Simulation summary

formula; symmetry; theory; result
Ca6InAl2; #71; DFT (r2SCAN); "energy above the convex hull 49 meV/atom; cohesive energy 2.71 eV atom⁻¹; density of states at the Fermi level 0.61 per eV per atom; bare Sommerfeld coefficient 12.87 mJ/(mol K²); calculated density 2.34 g/cm³"
Hf3As2; Pnma; DFT (r2SCAN); "energy above the convex hull 0.0 meV/atom; cohesive energy 5.99 eV atom⁻¹; density of states at the Fermi level 0.40 per eV per atom; bare Sommerfeld coefficient 4.75 mJ/(mol K²); calculated density 11.75 g/cm³; E_form (SOC) -1.024 eV atom⁻¹"
EuNi2Ga3; Cmcm; DFT (r2SCAN); "energy above the convex hull 0.0 meV/atom; cohesive energy 3.89 eV atom⁻¹; density of states at the Fermi level 0.59 per eV per atom; bare Sommerfeld coefficient 8.40 mJ/(mol K²); calculated density 8.06 g/cm³"
Y3Ga9Al2; Immm; DFT (r2SCAN); "energy above the convex hull 31 meV/atom; cohesive energy 3.69 eV atom⁻¹; density of states at the Fermi level 0.24 per eV per atom; bare Sommerfeld coefficient 8.0 mJ/(mol K²); calculated density 6.00 g/cm³"
Zr5Rh; #12; DFT (r2SCAN); "energy above the convex hull 37 meV/atom; cohesive energy 5.91 eV atom⁻¹; density of states at the Fermi level 1.12 per eV per atom; bare Sommerfeld coefficient 15.84 mJ/(mol K²); calculated density 7.29 g/cm³"
Li2Pd3Al; P-3m1; DFT (r2SCAN); "energy above the convex hull 0.0 meV/atom; cohesive energy 3.88 eV atom⁻¹; density of states at the Fermi level 0.16 per eV per atom; bare Sommerfeld coefficient 2.28 mJ/(mol K²); calculated density 7.55 g/cm³"
CaBe2Ge2-type ThNi2P2; -; DFT (r2SCAN); "energy above the convex hull 44 meV/atom; cohesive energy 5.48 eV atom⁻¹; density of states at the Fermi level 0.43 per eV per atom; bare Sommerfeld coefficient 5.10 mJ/(mol K²); calculated density 9.04 g/cm³; E_form (SOC) -1.072 eV atom⁻¹"
Li2Nb2OsIrGa2; #115; DFT (r2SCAN); "energy above the convex hull 0.0 meV/atom; cohesive energy 5.12 eV atom⁻¹; density of states at the Fermi level 0.56 per eV per atom; bare Sommerfeld coefficient 10.64 mJ/(mol K²); calculated density 10.38 g/cm³; E_form (SOC) -0.496 eV atom⁻¹"
BaMg10Ag2; #69; DFT (r2SCAN); "energy above the convex hull 38 meV/atom; cohesive energy 2.01 eV atom⁻¹; density of states at the Fermi level 0.57 per eV per atom; bare Sommerfeld coefficient 17.4 mJ/(mol K²); calculated density 3.20 g/cm³"
Zr6ZnO; P-1; DFT (r2SCAN); "energy above the convex hull 80 meV/atom; cohesive energy 5.57 eV atom⁻¹; density of states at the Fermi level 0.61 per eV per atom; bare Sommerfeld coefficient 11.52 mJ/(mol K²); calculated density 6.67 g/cm³"
Ta2VTe2Se4; #156; r2SCAN+rVV10; "energy above the convex hull 73 meV/atom; cohesive energy 4.90 eV atom⁻¹; density of states at the Fermi level 0.32 per eV per atom; bare Sommerfeld coefficient 6.75 mJ/(mol K²); calculated density 7.50 g/cm³; E_form (SOC) -0.741 eV atom⁻¹"
U2N2S; P-3m1; DFT (r2SCAN); "energy above the convex hull 0.0 meV/atom; cohesive energy 6.58 eV atom⁻¹; density of states at the Fermi level 0.81 per eV per atom; bare Sommerfeld coefficient 9.50 mJ/(mol K²); calculated density 10.49 g/cm³; E_form (SOC) -1.926 eV atom⁻¹"
Sc2MgZr3; #63; DFT (r2SCAN); "energy above the convex hull 68 meV/atom; cohesive energy 4.43 eV atom⁻¹; density of states at the Fermi level 0.95 per eV per atom; bare Sommerfeld coefficient 13.44 mJ/(mol K²); calculated density 4.54 g/cm³"
In3SbTe2; P-3m1; r2SCAN+rVV10; "energy above the convex hull 53 meV/atom; cohesive energy 2.93 eV atom⁻¹; density of states at the Fermi level 0.25 per eV per atom; bare Sommerfeld coefficient 3.54 mJ/(mol K²); calculated density 6.93 g/cm³; E_form (SOC) -0.303 eV atom⁻¹"
Zn3Ga7; C2/m; DFT (r2SCAN); "energy above the convex hull 125 meV/atom; cohesive energy 2.30 eV atom⁻¹; density of states at the Fermi level 0.34 per eV per atom; bare Sommerfeld coefficient 8.1 mJ/(mol K²); calculated density 6.59 g/cm³"
ZrCoPdIn; F-43m; DFT (r2SCAN); "energy above the convex hull 5 meV/atom; cohesive energy 4.75 eV atom⁻¹; density of states at the Fermi level 0.34 per eV per atom; bare Sommerfeld coefficient 3.24 mJ/(mol K²); calculated density 9.10 g/cm³"